## CrRh5Cu2 in I4/mmm
r²SCAN results
intensity reflection coefficient at 450 nm: 70 %
intensity reflection coefficient at 550 nm: 72 %
intensity reflection coefficient at 633 nm: 74 %
intensity reflection coefficient at 650 nm: 74 %

## AgInAsO5 in C2/m
r2SCAN+rVV10 results
magnetization M: 0.00 Bohr magnetons per atom

## RbCaBr3 in Pnma, (100) surface, ending in 2 Br over Rb
r2SCAN+rVV10 results
γ_surf: 0.34 J m-2

## Ag3Ga in P-6m2
r²SCAN results
mean Bader charge on silver atoms: -0.05 e
mean Bader charge on gallium atoms: 0.16 e

## AgGeON (010) surface in Pmc21
r²SCAN results
γ_surf: 1.03 J m-2

## BiSb3Te6 in Cm
r2SCAN with spin–orbit coupling results
SOC-induced valence-band spin splitting: 61 meV
spin-orbit-induced spin splitting in the conduction band: 14 meV

## NaCu2GeSe4 in I-42m
r2SCAN+rVV10 results
remark: the magnetic order is undecided
largest atom-resolved magnetic moment: 0.21 μB
magnetisation μ_0M: 0.06 T
magnitude of the spin polarization at the Fermi level: 50 %

## PdPt4Au in P4/mmm
r²SCAN results
shear elastic modulus: 49.5 GPa
Young's modulus of elasticity: 139 GPa
Poisson's ratio ν: 0.40
ρ: 19.3 g/cm³
B: 230 GPa

## Cs2Rb3OsO6 in C2/m
r²SCAN results
hole mass 10° off the bc-plane normal: 6.3 m_0
m_h* (10° from c): 11 m_0
effective mass of holes in the b direction: 16 m_0

## KNaSrCl4 in Imma
r2SCAN+rVV10 results
effective mass of holes in the b direction: 3.6 m_0
hole mass parallel to the c-axis: 6.6 m_0

## ScAsO3 in R3m
G0W0@r2SCAN, before the exciton results
theoretical G₀W₀ quasiparticle gap (excitonic effects neglected): 6.41 eV

## chalcopyrite InGaAs2 (110) surface, outermost layer As, subsurface InGa
r2SCAN+rVV10 results
scalar surface stress ½ Tr f (positive if tensile): 0.6 N/m

## Rb3V2Cl9 in P63/mmc
r2SCAN+U+rVV10 results
avg. Bader vol. (Rb): 27.2 Å³
avg. Bader vol. (V): 9.3 Å³
avg. Bader vol. (Cl): 29.7 Å³

## C34H32N4O8Zn2 in P-1
r2SCAN+rVV10 results
elastic tensor component C45: -0.2 GPa
elastic tensor component C46: -0.3 GPa
elastic tensor component C56: -0.9 GPa

## Y2Si in C2/m
r²SCAN results
largest local spin moment inside an integration sphere: 0.16 μB

## Fr2NaMoF6 in Fm-3m
r2SCAN+U results
number of electrons in occupied 4d states per Mo atom: 3.9
DOS-weighted average of E − E_VBM over occupied Mo 4d states: -2.29 eV
number of electrons in occupied 2p states per F atom: 5.7
DOS-weighted average of E − E_VBM over occupied F 2p states: -3.79 eV

## Zr4Co3Ga16 in P4/mmm
r²SCAN results
absorptive part of the interband relative permittivity at 3 eV: 20
absorptive part of the interband relative permittivity at 5 eV: 12

## LaScSe3 in Pnma
r2SCAN+rVV10 shifted to the HSE06 gap results
refractive index extrapolated to infinite wavelength: 2.98
ε_inf: 8.90
optical constant n at 589 nm: 3.57
optical birefringence (λ → ∞): 0.048
birefringence at 589 nm: 0.301
lowest photon energy with direct absorption coefficient α_dir ≥ 1 μm⁻¹: 1.90 eV

## Sr2CaPd2 in Immm
r²SCAN results
theoretical energy gap: 0.00 eV

## YTi5Pt5AuSnGe5 in Pmm2
r²SCAN results
cell volume per atom: 18.7 Å3/atom

## YAg6Al6 in Immm
r²SCAN results
avg. Bader vol. (Y): 17.0 Å³
avg. Bader vol. (Ag): 20.9 Å³
avg. Bader vol. (Al): 14.5 Å³

## RbBrCl2 in R-3m
GGA-PBEsol results
total (electronic + ionic) dielectric constant: 9.8

## Co3ZnAl2 in P4/mmm
HSE results
cell volume per atom: 11.2 Å3/atom

## IrTaO4 in I41md, p-type carriers
HSE06 with spin–orbit coupling results
thermopower at 600 K for a doping level of 1e+18 cm⁻³: 709 uV/K
thermopower at 600 K for a doping level of 1e+19 cm⁻³: 511 uV/K
thermopower at 600 K for a doping level of 1e+20 cm⁻³: 316 uV/K
thermopower at 600 K for a doping level of 1e+21 cm⁻³: 139 uV/K